DFT results

At the r2SCAN+rVV10 level, ZnP2 (space group P-3m1) (in the unit cell of HgP2) shows a lowest zone-centre optic mode frequency (negative when imaginary) of -33.01 1/cm.
According to r2SCAN, LiLa2AuO2Te2 (space group P-4m2) (+1.5% biaxial strain in the (001) plane, other dimensions held) has a lowest zone-centre optic mode frequency (negative when imaginary) of 26.56 1/cm, an average electronic part of the relative permittivity of 7.624 and a static refractive index n(0) averaged over directions of 2.761.
According to r2SCAN+D3(BJ), SnTe2 (space group R-3m) (on the lattice of ZrTe2) has a lowest zone-centre optic mode frequency (negative when imaginary) of 18.78 1/cm.
At the PBEsol level, RbAuC2 (space group P4/mmm) (uniaxial strain ε = -1.5% along [001]) shows a lowest zone-centre optic mode frequency (negative when imaginary) of 29.77 1/cm, an average electronic part of the relative permittivity of 4.265, a static refractive index n(0) averaged over directions of 2.065 and a birefringence (n_e − n_o) of 1.024.
At the r2SCAN level, Hf2Mn (space group I4/mmm) shows a lowest zone-centre optic mode frequency (negative when imaginary) of 91.76 1/cm.
At the r2SCAN+D3(BJ) level, TaHfMoS6 (space group P3m1) shows a lowest zone-centre optic mode frequency (negative when imaginary) of 18.45 1/cm.
According to PBEsol, ZrTi2GeO8 (space group I-4) (in the unit cell of Hf2ZrGeO8) has a lowest zone-centre optic mode frequency (negative when imaginary) of 93.03 1/cm.
At the PBEsol level, ordered Mg0.75Zn0.25Se (space group I-42m) shows a lowest zone-centre optic mode frequency (negative when imaginary) of 72.10 1/cm, an average electronic part of the relative permittivity of 5.298, a static refractive index n(0) averaged over directions of 2.302 and a birefringence (n_e − n_o) of 0.001.